DFT results

With r2SCAN+D3(BJ), we obtain for Rb$_2$CsI$_3$ (P-3m1) a unit cell volume of 264.7 Å³ and a number of atoms in the cell of 6. Calculations on Pb$_2$AlLiO$_6$ (P-31m) with r2SCAN meta-GGA yield a unit cell volume (10 atoms) of 113.4 Å³. With DFT (PBEsol), we obtain for Pd$_3$Pt (R-3m) a unit cell volume (hexagonal axes) of 175.8 Å³ and a number of formula units Z of 3. With DFT (PBEsol), we obtain for hexagonal close-packed molybdenum a unit cell volume (2 atoms) of 31.14 Å³. With MS0, we obtain for CdCaSrAsSb (Cmc2$_1$) a unit cell volume of 594.1 Å³ and a number of atoms in the cell of 20. Calculations on ZnSn$_2$PbSe$_3$S (Cm) with PBEsol0+SOC yield a unit cell volume (Z = 2) of 427.6 Å³ and a volume per atom of 26.72 Å³. Calculations on 4H-tin diselenide (P6$_3$mc) with PET-MAD-S 1.6+D3(BJ) (machine-learned potential) yield a unit cell volume of 156.8 Å³, a number of atoms in the cell of 6 and a volume per atom of 26.13 Å³. Calculations on NbInMg$_2$O$_6$ (R3) with r2SCAN meta-GGA yield a unit cell volume (hexagonal axes) of 336.3 Å³ and a number of atoms in the cell of 30. Calculations on VIn$_3$O$_6$ (R-3) with r2SCAN meta-GGA yield a unit cell volume (hexagonal axes) of 743.4 Å³ and a number of formula units Z of 6. With MACE-MPA-0 (machine-learned potential), we obtain for diniobium nitride (P4$_2$/mnm) a unit cell volume of 82.83 Å³, a number of formula units Z of 2 and a volume per atom of 13.81 Å³. Calculations on GST124 (I-4m2) with DFT (PBEsol) yield a unit cell volume of 429.9 Å³ and a number of formula units Z of 2. With MACE-MPA-0 (machine-learned potential), we obtain for breithauptite (NiSb) (P63/mmc) a unit cell volume (4 atoms) of 71.00 Å³ and a volume per atom of 17.75 Å³. Calculations on BiBa$_2$SbO$_6$ (R-3) with r2SCAN+D3(BJ)-ATM yield a unit cell volume (hexagonal axes, Z = 3) of 468.2 Å³. Calculations on Y2InSe (P63/mmc) with r2SCAN+rVV10 yield a unit cell volume of 212.4 Å³ and a number of formula units Z of 2. With DFT (PBEsol), we obtain for Ni$_2$PAs (Amm2) a unit cell volume (8 atoms) of 104.1 Å³. Calculations on Pd$_2$PtZr (P4/mmm) with DFT (PBEsol) yield a unit cell volume of 62.92 Å³ and a number of atoms in the cell of 4.